{"compound": "F", "space_group": "Fmmm, #69", "method": "HSE06+D3", "remark": "doubtful: two programs disagree under rVV10", "unit cell volume (8 atoms) [Å³]": 127.5}